formula, symmetry, case, lab value, theory, remark, result
W2C, Pbcn, -, "band gap = 0 eV (orthorhombic, metallic, no gap)", "PBEsol+DMFT at 600 K with a fixed double counting, paramagnetic", -, DMFT bandgap E_g in the PM phase 0.0 eV; DFT+DMFT mass enhancement factor 1.09; DMFT-calculated electronic heat capacity coefficient per f.u. 3.7 mJ/(mol K²); max. local √⟨m_z²⟩ (DMFT) 1.71 μB; maximum persistent local magnetic moment along one axis in the paramagnetic state (DMFT) 0.03 μB
Sn0.61Ga0.18In0.12Zn0.09O1.76 glass, -, -, -, r²SCAN+rVV10, a learned potential made the glass; this method failed its lab check; its conductivities tend to be low, vibrational thermal conductivity at 100 K in the Allen–Feldman model 0.445 W/m-K; vibrational thermal conductivity at 150 K in the Allen–Feldman model 0.595 W/m-K; vibrational thermal conductivity at 200 K in the Allen–Feldman model 0.699 W/m-K; vibrational thermal conductivity at 250 K in the Allen–Feldman model 0.772 W/m-K; vibrational thermal conductivity at 400 K in the Allen–Feldman model 0.888 W/m-K; vibrational thermal conductivity at 500 K in the Allen–Feldman model 0.923 W/m-K
In3Pt2RhY3, P-62m, -, -, DFT (r2SCAN), -, D(E_F) 0.80 per eV per atom
TaIr2, Cmmm, "(010) surface, 6.0 Å film", -, DFT (PBEsol), -, work function φ 5.0 eV
thallium hexachlorostannate (Tl2SnCl6), Fm-3m, -, -, hybrid DFT (HSE06), -, calculated band gap 3.5 eV
MgSb2Te4, R-3m, -, -, HSE06+SOC, -, intrinsic thermopower at 300 K -322 uV/K; intrinsic thermopower at 600 K -191 uV/K; intrinsic thermopower at 900 K -176 uV/K
AgLiNa2Cl4, Imma, -, -, DFT (r2SCAN), -, electric field gradient (EFG) V_zz at lithium nuclei 0.011 ×10²¹ V/m²; asymmetry parameter η of the Li EFG tensor 0.59; magnitude of e²qQ/h at the Li site 0.010 MHz; highest nuclear quadrupole resonance frequency of lithium 0.005 MHz; electric field gradient (EFG) V_zz at silver nuclei -1.05 ×10²¹ V/m²; asymmetry parameter η of the Ag EFG tensor 0.85
calcium silicon nitride (CaSiN2), Pbca, "P on the Si site (P_Si), site 8c at 0.23 0.52 0.81", -, DD-RSH-CAM, -, transition level ε(+/-) measured from the VBM 4.69 eV; transition level ε(+/-) measured down from the CBM 0.76 eV
W2VSe4S2, P3m1, -, -, r²SCAN+rVV10, -, spin polarization P of the electric current 57 %
Al2Ni3Li (01-12), P-3m1, -, -, the study of adsorption in HSE06 (starting from r²SCAN's structures), -, adsorption energy E_ads of H at the HSE06 level -0.89 eV; adsorption energy E_ads of N at the HSE06 level -0.52 eV; E_ads(H) − E_ads(N) (HSE06) -0.37 eV
ordered Mg0.5Cd0.5Te, P3m1, -, -, hybrid DFT (HSE06), -, "calculated minimum direct band gap 2.22 eV; calculated band-gap energy (incl. SOC) 1.93 eV; calculated direct gap E_g,dir with spin-orbit coupling included 1.93 eV"
α-terbium sesquisulfide, -, -, -, DFT (r2SCAN), -, rms vibrational amplitude of terbium along a single axis at T = 0 K 0.034 angstrom; rms vibrational amplitude of sulfur along a single axis at T = 0 K 0.049 angstrom
Co2FeAl4, I4mm, -, -, r²SCAN+rVV10, -, net spin moment 0.5 μ_B/atom
NaThFe4Si4, P4/mmm, -, -, DFT (r2SCAN), -, mass density 6.13 g/cm³; E_coh per atom 4.70 eV per atom; density of states at the Fermi level 0.408 per eV per atom
C6H12AgN2O8, P-1, -, -, rVV10, -, V/N 9 Å³ per atom
K2Tl2CrCl6, C2/m, -, -, r²SCAN+U+rVV10, -, Cr-projected spin moment magnitude from a calculation with spin-orbit coupling 3.47 μB; net spin moment μ_S from a spin-orbit calculation 4.00 μB per formula unit
Zn6HfSc5, Cmmm, -, -, DFT (r2SCAN), -, electric field gradient (EFG) V_zz at hafnium nuclei 3.26 ×10²¹ V/m²; asymmetry parameter η of the Hf EFG tensor 0.34; magnitude of e²qQ/h at the Hf site 266 MHz; highest nuclear quadrupole resonance frequency of hafnium 56.3 MHz
Cd3BeS4, I-42m, "S vacancy, in the growth that favours it most", -, r²SCAN with HSE06 band edges, -, formation energy with the Fermi level at midgap 0.98 eV
AgRbCsAs, P21/m, -, -, r²SCAN+rVV10 shifted to the HSE06 gap, -, calculated absorption onset relative to the band gap 0.21 eV; direct absorption edge (α = 10 μm⁻¹) 2.43 eV; direct absorption coefficient at 589 nm 1.4 per μm; theoretical maximum power conversion efficiency of a 0.5 μm thick solar cell from direct absorption 22.1 %
ordered Ge0.75Si0.25, P21/m, "As on the Ge site (As_Ge) (site 4 of 6), 1 in 24", -, vdW-DF2, doubtful: it includes the strain energy of another functional's geometry, substitutional energy 0.4 eV
InSb2Se, C2/m, -, -, r²SCAN+rVV10, -, C11 29.6 GPa; C12 5.0 GPa; C13 11.6 GPa; C22 72.4 GPa; C23 21.3 GPa; C33 34.7 GPa
Cs2GeSe3 (2 0 -1), C2/m, "top layer Cs, then Se", -, r²SCAN+rVV10, -, isotropic surface stress f (tensile positive) 0.3 N/m
Ga4SiO8, C2/m, electrons as charge carriers, -, HSE06+SOC, -, (PF/τ)_max (300 K) 2.4 ×10¹⁰ W/(m K² s); (PF/τ)_max (600 K) 6.6 ×10¹⁰ W/(m K² s); (PF/τ)_max (900 K) 12 ×10¹⁰ W/(m K² s)
gallium(III) nitride (GaN), -, vacancy-Zn pair (Va_N–Zn_Ga), -, DFT (r2SCAN), -, "pair binding energy ((Zn_Ga–Va_N)^2+ from Zn_Ga^- + Va_N^3+, energy cost of separating the pair) 2.03 eV; pair binding energy ((Zn_Ga–Va_N)^0 from Zn_Ga^- + Va_N^+, energy cost of separating the pair) 1.10 eV"
NbO(PO4), Cc, -, -, r²SCAN shifted to the HSE06 gap, -, refractive index at 589 nm in a direction 29° from the a axis 1.88; b-axis refractive index at 589 nm 1.89; 589 nm refractive index for polarization 59° off the c-axis 2.05
GaZn2Cu5, I4/mmm, +2.4% uniaxial strain along [110], -, DFT (r2SCAN), -, cell parameter a 3.851 angstrom; c-axis lattice parameter 13.34 angstrom; mass density 8.699 g/cm³; average distance from each atom to its closest neighbor 2.535 angstrom; minimum distance from Zn to its nearest neighbors 2.535 angstrom; longest Zn–neighbour distance in the first coordination sphere 2.731 angstrom
Ga6NiEu, P4/mmm, -, -, DFT (PBEsol), -, lowest q = 0 optical phonon frequency ν_opt (minus sign if imaginary) 61.24 cm⁻¹
Al3AuSc3Ge2, P-62m, -, -, DFT (r2SCAN), -, "abs. cross section per particle volume (small sphere in water, 400–700 nm) 12 μm²/μm³; abs. cross section per particle volume (small sphere in water, 700–1350 nm) 5.0 μm²/μm³"
NiCu2Y6Mg3, Cmmm, -1% biaxial strain in the (010) plane, -, vdW-DF3-opt2, -, D(E) averaged from about 0.4 eV below to about 0.4 eV above E_F 0.859 states/eV per atom
barium metasilicate (BaSiO3), C2/c, at 300 K, -, DFT (r2SCAN), -, cubic-to-harmonic force ratio in percent at classical thermal displacements 14; 4ph percentage of the scattering rate of heat-carrying modes 5; off-diagonal contribution to lattice thermal conductivity in percent 11
cubic GaAs(100) deposited on tetragonal Ba2OTe(001), -, -, -, r²SCAN+rVV10, -, ideal work of separation 0.506 J m⁻²; minimum interfacial distance 2.68 angstrom; dipole potential step across the interface 1.30 eV
GaAgTeS, Cc, electrons as charge carriers, -, r²SCAN+SOC, -, (PF/τ)_max (300 K) 1.4 ×10¹⁰ W/(m K² s); (PF/τ)_max (600 K) 3.8 ×10¹⁰ W/(m K² s); (PF/τ)_max (900 K) 7.2 ×10¹⁰ W/(m K² s)